Computed values

Compound; Space group; Method; Result
NiPS; P2_1/c, No. 14; r²SCAN; "E_above_hull 92 meV atom⁻¹; cohesion energy 4.03 eV per atom; electronic DOS g(E_F) 0.46 per eV per atom; bare Sommerfeld coefficient 3.24 mJ/(mol K²); density 4.25 g/cm³"
Pt9Zn2Sn; P4/mmm, No. 123; r²SCAN; "E_above_hull 6 meV atom⁻¹; cohesion energy 5.15 eV per atom; electronic DOS g(E_F) 0.73 per eV per atom; bare Sommerfeld coefficient 20.8 mJ/(mol K²); density 18.15 g/cm³; formation energy E_f calculated with spin–orbit coupling (SOC) -0.340 eV per atom"
Sc8Ag2Zn; C2/m; r²SCAN; "E_above_hull 26 meV atom⁻¹; cohesion energy 3.75 eV per atom; electronic DOS g(E_F) 0.41 per eV per atom; bare Sommerfeld coefficient 10.8 mJ/(mol K²); density 4.39 g/cm³"
ZrGa2Al3; C2/c; r²SCAN; "E_above_hull 86 meV atom⁻¹; cohesion energy 3.98 eV per atom; electronic DOS g(E_F) 0.34 per eV per atom; bare Sommerfeld coefficient 4.74 mJ/(mol K²); density 5.09 g/cm³"